DFT results

[r²SCAN] hexagonal tungsten dinitride [P-6m2]: volume of the unit cell = 28.65 Å³, number of formula units Z = 1, volume per atom = 9.550 Å³
[PBE] cubic caesium telluride [Fm-3m]: volume of the unit cell = 730.0 Å³, number of atoms in the cell = 12, volume per atom = 60.83 Å³